crystal & space group & functional & remark & calculated absorption onset energy minus bandgap [eV] & lowest photon energy with direct absorption coefficient α$_{dir}$ ≥ 10 μm⁻¹ [eV] & direct absorption coefficient at 589 nm [per μm] & photovoltaic efficiency limit of a 0.5 μm film from direct optical transitions [%] \\
\hline
monoclinic BiGa$_2$AlSe$_6$ & C2/c, #15 & r2SCAN shifted to the HSE06 gap + SOC & - & 0.09 & 2.27 & 4.1 & 20.9 \\
orthorhombic K$_2$Se$_5$ & P2$_1$2$_1$2$_1$, #19 & r2SCAN+rVV10 shifted to the HSE06 gap & - & 0.13 & 1.98 & 15 & 26.2 \\
monoclinic ordered Ca$_3$Sb$_{1.5}$As$_{0.5}$ & P2$_1$/c, #14 & r2SCAN+rVV10 shifted to the HSE06 gap & - & 0.37 & 2.12 & 8.6 & 20.5 \\
orthorhombic Sm$_2$ThS$_5$ & Pnma, #62 & r2SCAN shifted to the HSE06 gap & 4f levels left out & 0.37 & 3.61 & 0.00 & 9.5 \\
triclinic LiTl$_2$VBr$_6$ & P$\bar{1}$, #2 & r2SCAN+U+rVV10 shifted to the HSE06 gap & - & 0.20 & 4.42 & 0.00 & 5.3 \\
C16H13N3 & P-1 & r2SCAN+rVV10 shifted to the HSE06 gap & - & 0.05 & 2.71 & 0.00 & 7.4 \\
trigonal K$_3$LiPu$_2$O$_9$ & P$\bar{3}$m1, #164 & r2SCAN shifted to the HSE06 gap & - & 0.02 & 3.01 & 0.00 & 8.2 \\
tetragonal Ba$_2$CdS$_2$I$_2$ & I4/mmm, #139 & r2SCAN+rVV10 shifted to the HSE06 gap & - & 1.86 & 4.24 & 0.00 & 1.6 \\